Computed values

r2SCAN predicts that CaOBr (C2/m) has a formation energy of -2.27 eV atom⁻¹. r2SCAN predicts that Rh$_5$AuAl$_4$ (No. 123) has a formation energy of -0.92 eV atom⁻¹. r2SCAN gives NaLi$_2$Ba$_3$SbBi$_2$ (No. 46) (remark: doubtful: it includes the strain energy of another functional's geometry) a formation energy of -0.99 eV atom⁻¹. r2SCAN predicts that Na8Li16In48N (C2/m) (no spin) has a formation energy of -0.24 eV atom⁻¹. r2SCAN predicts that Cu$_2$AgIn$_3$ (No. 157) has a formation energy of -0.03 eV atom⁻¹. mBEEF gives C$_6$H$_{18}$F$_2$N$_2$Pd (No. 12) (remark: doubtful: it includes the strain energy of another functional's geometry) a formation energy of -0.40 eV atom⁻¹. r2SCAN predicts that kyanite (Al$_2$SiO$_5$) (No. 2) has a formation energy of -3.21 eV atom⁻¹. Experimentally, it has a formation enthalpy of -2594.3 kJ/mol, or -3.361 eV/atom (kyanite, 298 K). PBEsol gives PtNiCu3 (Imm2) a formation energy of -0.03 eV atom⁻¹. r2SCAN gives LaFe4Si4 (I4/m) a formation energy of -0.34 eV atom⁻¹. r2SCAN predicts that ordered LiSrGa$_{0.75}$Al$_{0.25}$N$_2$ (No. 6) has a formation energy of -0.85 eV atom⁻¹. r2SCAN predicts that Pd$_{12}$ZnAl$_3$ (No. 123) has a formation energy of -0.53 eV atom⁻¹. r2SCAN gives Ca$_3$Sn$_5$ (No. 63) a formation energy of -0.55 eV atom⁻¹. LDA predicts that ZnSc$_2$SnN$_4$ (No. 6) has a formation energy of -1.25 eV atom⁻¹. r2SCAN predicts that Pb2HgSnSe4 (P2/m) has a formation energy of -0.45 eV atom⁻¹. r2SCAN predicts that MgNb$_2$Ru$_3$ (No. 123) has a formation energy of -0.36 eV atom⁻¹. AM05 predicts that Mg$_2$CoZn$_3$ (No. 166) (remark: doubtful: it includes the strain energy of another functional's geometry) has a formation energy of -0.15 eV atom⁻¹.